1. Sr8Fe2O7N2 (C2/m): DFT (r2SCAN) conventional cell volume (38 atoms) 612.6 Å³
2. tetragonal ordered Sr₀.₅Ca₁.₅AgPd (P4̄m2, #115): DFT (PBEsol) unit cell volume (8 atoms) 187.5 Å³
3. BaPb2Ta2O8 (R3m): DFT (LDA) cell volume (hexagonal axes) 618.8 Å³, number of formula units Z 3, volume per atom 15.87 Å³
4. orthorhombic BaSnZr₂O₆ (Pmm2, #25): AM05 unit cell volume (Z = 1) 145.9 Å³
5. tetragonal TlOBr (P4/nmm, #129): r²SCAN+rVV10 unit cell volume (6 atoms) 121.9 Å³, volume per atom 20.31 Å³
6. Ir4SbAs3Te4 (P1): MACE-MPA-0 (machine-learned potential) cell volume (12 atoms) 251.8 Å³
7. ZrTe (P-6m2): PET-MAD-S 1.6 (machine-learned potential) unit cell volume 48.77 Å³, number of atoms in the cell 2
8. half-Heusler LuNiBi: MACE-MPA-0+D3(BJ) (machine-learned potential) conventional cell volume 253.2 Å³, number of formula units Z 4
9. hexagonal Y₃NiLi₂Al₃ (P6̄2m, #189): DFT (PBEsol) volume of the conventional unit cell (Z = 1) 177.2 Å³
10. La4GeTeSe2 (I4/mmm): DFT (PBEsol) unit cell volume (16 atoms) 468.8 Å³
11. tetragonal SiPtO₄ (I4₁md, #109): SG4 unit cell volume 224.4 Å³, number of formula units Z 4, volume per atom 9.350 Å³
12. trigonal Sc₃Ag₂Cu (P3̄m1, #164): DFT (r2SCAN) cell volume 227.8 Å³, number of formula units Z 2